DFT results

tin (100) (I4_1/amd)/ditantalum nitride (11-2-1) (P-31m) stack by r2SCAN+rVV10 → work of separation (WoS) 2.38 J m⁻², minimum interfacial distance 2.77 angstrom, contact potential difference (CPD) -0.268 eV
silver zinc tin sulfide (001) (I-42m)/Bi2Se3O10 (100) (C2/c) stack by r2SCAN+rVV10 → work of separation (WoS) 0.28 J m⁻², minimum interfacial distance 2.49 angstrom, interface dipole -0.39 eV